CIrY (No. 131) | r2SCAN | hydrostatic bulk modulus 116 GPa
CuInO8W2 (No. 15) | r2SCAN | hydrostatic bulk modulus 132 GPa